Simulation summary

When monoclinic NaTl2In3Br6 [#12] is calculated with HSE06, the computed band-gap energy is 2.4 eV.